First-principles data

- tetragonal ThSbSe in P4/nmm: r²SCAN r2SCAN plasma frequency 4.47 eV, r2SCAN square-wire resistivity ρ (w = 8 nm, T = 300 K) 32.4 μΩ·cm, phonon contribution to the resistivity at 77 K (Ziman formula, r2SCAN meta-GGA) 4.11 μΩ·cm, r2SCAN relative temperature coefficient of the electron-phonon resistivity, d(ln ρ)/dT, at 300 K 0.35 % per K, Drude mean free time of electrons at 300 K from the r2SCAN functional 11.6 fs, resistivity anisotropy ρ_max/ρ_min 18.28
- BaNi2Ge in P63/mmc: r²SCAN r2SCAN plasma frequency 4.89 eV, r2SCAN square-wire resistivity ρ (w = 8 nm, T = 300 K) 19.7 μΩ·cm, phonon contribution to the resistivity at 77 K (Ziman formula, r2SCAN meta-GGA) 3.89 μΩ·cm, r2SCAN relative temperature coefficient of the electron-phonon resistivity, d(ln ρ)/dT, at 300 K 0.35 % per K, Drude mean free time of electrons at 300 K from the r2SCAN functional 9.9 fs, resistivity anisotropy ρ_max/ρ_min 28.31
- orthorhombic KBaIr₄Sb₄ in Cmmm: r²SCAN r2SCAN plasma frequency 3.25 eV, r2SCAN square-wire resistivity ρ (w = 8 nm, T = 300 K) 77.9 μΩ·cm, phonon contribution to the resistivity at 77 K (Ziman formula, r2SCAN meta-GGA) 13.68 μΩ·cm, r2SCAN relative temperature coefficient of the electron-phonon resistivity, d(ln ρ)/dT, at 300 K 0.342 % per K, Drude mean free time of electrons at 300 K from the r2SCAN functional 7.4 fs, ratio of the largest to the smallest principal resistivity calculated with r2SCAN 1.21